According to HSE, B on Si's site next to C on N's site in Si2N2O [Cmc21] (remark: B_Si–C_N can rearrange into a lower defect; shallow levels aren't counted) has a minimum stable charge of -2 e.